Calculated properties

| Formula | Symmetry | Theory | Current spin polarization [%] |
|---|---|---|---|
| Cs2Cu2CrTe4 | C2/m | r²SCAN+rVV10 | 16 |
| (O2)Zn2F6 | P2/c | r²SCAN+rVV10 | 100 |
| K3Li2F6 | Fmmm | DFT-r2SCAN | -100 |
| CuMg14MnO16 | Pmmm | r²SCAN+U | 100 |
| BaEuZn2O2Se2 | P3m1 | DFT-r2SCAN | 4 |
| BaMnP2Se8 | P-3 | r²SCAN+rVV10 | 97 |